DFT results

crystal & symmetry & case & method & remark & result & lab value \\
\hline
Cl6 Re1 Tl2(111) slab & Fm-3m, #225 & 5.6 Å film & GGA-PBEsol & not the ground state & surface energy σ 0.0 J/m² & - \\
hcp lutetium & - & - & BLYP & - & longitudinal elastic wave velocity 2.95 km/s; speed of sound (shear) 1.75 km/s; Θ$_{D}$ 186 K & longitudinal speed of sound = 2.765 km/s (293 K), transverse speed of sound = 1.574 km/s (293 K), Debye temperature = 185 K (hcp) \\
Ge2 O6 Sn1 & Pbcn, #60 & - & r²SCAN & - & magnetic moment 0.0 μB per atom & - \\
Ba4 O8 Rh1 Sb1 & Cmmm, #65 & at 300 K & r²SCAN & - & cubic force at classical thermal amplitudes (% of harmonic) 17; four-phonon scattering as a percentage of all scattering of heat-carrying phonons 8; wave-like tunneling share of κ$_{L}$ in percent 8 & - \\
Ag2 Sr1 Te2(11-20) slab & P-3m1, #164 & 11.6 Å film & vdW-DF-C09 & - & E$_{vac}$ − E$_{VBM}$ 4.3 eV & - \\
Co1 In1 Mn1 Ni1 & F-43m, #216 & - & HSE & - & wavenumber of the lowest-lying optical phonon at the Brillouin zone centre (negative if imaginary) 178.0 cm-1 & - \\
Au1 Cr1 O8 S2 & C2/m, #12 & - & HSE & - & theoretical band gap E$_{g}$ 3.5 eV & - \\
Ag4 Al3 In1 Sr2 & P-4m2, #115 & - & r²SCAN & - & ⟨V$_{Bader}$⟩(Sr) 19.9 Å3; ⟨V$_{Bader}$⟩(Ag) 28.6 Å3; ⟨V$_{Bader}$⟩(In) 25.0 Å3; ⟨V$_{Bader}$⟩(Al) 16.3 Å3 & - \\
Ag1 F1 Mo1 O3 & P2$_{1}$/m, #11 & p-type carriers & r²SCAN with spin–orbit coupling & - & Seebeck coefficient (1e+18 cm⁻³ doping, 600 K) 834 μV/K; Seebeck coefficient (1e+19 cm⁻³ doping, 600 K) 636 μV/K; Seebeck coefficient (1e+20 cm⁻³ doping, 600 K) 437 μV/K; Seebeck coefficient (1e+21 cm⁻³ doping, 600 K) 241 μV/K & - \\
1:2 ordered perovskite barium magnesium niobate & - & at 600 K & r²SCAN & - & frequency below which phonons contribute 50% of κ$_{L}$ 62 cm-1; frequency below which phonons contribute 90% of κ$_{L}$ 304 cm-1 & - \\
Ag4 Ho3 Sn4 & Immm, #71 & - & r²SCAN & - & per-atom electron population of the occupied Sn(5p) states 3.2; Sn 5p-band center vs. E$_{F}$ (occupied states) -2.77 eV & - \\
Fe1 La1 N3 & P-1, #2 & - & r²SCAN & - & logarithmic volume derivative of the magnetic moment 1.13; modulus of hydrostatic compression 98.6 GPa & - \\